Computed values

With GGA-PBEsol, we obtain for BiCa2SbO6 (#148) a conventional cell volume (hexagonal axes, 30 atoms) of 421.4 Å³ and a volume per atom of 14.05 Å³.

With rVV10, we obtain for AuS2Br (#20) a unit cell volume (Z = 4) of 429.0 Å³.

Calculations on BiBaFrO4 (#107) with r²SCAN yield a volume of the unit cell of 271.2 Å³ and a number of formula units Z of 2.

Calculations on Co8Pt3 (I4/mmm) with r²SCAN yield a cell volume V (Z = 2) of 268.8 Å³.

With r²SCAN, we obtain for Ga2NiCo (#99) a conventional cell volume (12 atoms) of 140.7 Å³.

With PET-OMat-S (machine-learned potential), we obtain for tetragonal TiSrO3 a unit cell volume of 244.7 Å³ and a number of formula units Z of 4.

With SevenNet-0 (machine-learned potential), we obtain for Mg5LiO3F5 (#160) a volume of the unit cell (hexagonal axes, 42 atoms) of 476.1 Å³.

With r²SCAN, we obtain for CuNa6F12 (#148) a cell volume (hexagonal axes) of 739.3 Å³ and a number of formula units Z of 3.

With r²SCAN, we obtain for VTi2Ge6 (#21) a cell volume (Z = 2) of 275.4 Å³ and a volume per atom of 15.30 Å³.

With HSE06, we obtain for RhIrLa (#74) a unit cell volume of 223.3 Å³ and a number of formula units Z of 4.

With r²SCAN, we obtain for Co2FeTi8 (#12) a unit cell volume (Z = 2) of 330.4 Å³.

With r²SCAN, we obtain for Ti6TlO4N4 (#11) a cell volume of 357.0 Å³, a number of formula units Z of 2 and a volume per atom of 11.90 Å³.

With OFR2, we obtain for Hf3VPt4 (I4mm) a unit cell volume (Z = 2) of 275.0 Å³.

With GGA-PBEsol, we obtain for Cd3SeTe2 (#187) a unit cell volume (6 atoms) of 155.3 Å³.

With rSCAN, we obtain for Ni2ZnO4 (#227) a unit cell volume (Z = 8) of 546.2 Å³.

Calculations on alpha-HgS with LDA yield a unit cell volume (Z = 3) of 131.8 Å³.

With r²SCAN, we obtain for Al2Ni2Mn (#107) a volume of the unit cell (10 atoms) of 124.7 Å³.

Calculations on CdPd2 (#194) with SCAN+rVV10 yield a unit-cell volume of 97.40 Å³ and a number of formula units Z of 2.

With rVV10, we obtain for RaLi2GeSe4 (#121) a unit cell volume (Z = 2) of 439.3 Å³.

With GGA-PBEsol, we obtain for TaMo2WO8 (#10) a volume of the unit cell of 133.1 Å³ and a number of atoms in the cell of 12.

Calculations on Bi2Ag2NaRb3 (#6) with PET-OMat-S (machine-learned potential) yield a unit-cell volume of 309.4 Å³ and a number of formula units Z of 1.

With MACE-MPA-0 (machine-learned potential), we obtain for Zn2SnHgTe4 (#12) a cell volume V of 438.1 Å³ and a number of formula units Z of 2.

Calculations on Al2CaO4 (#13) with r²SCAN yield a cell volume V (Z = 2) of 152.0 Å³.

With r²SCAN, we obtain for Pt3Lu2Mg2 (#166) a volume of the conventional unit cell (hexagonal axes, 21 atoms) of 418.2 Å³.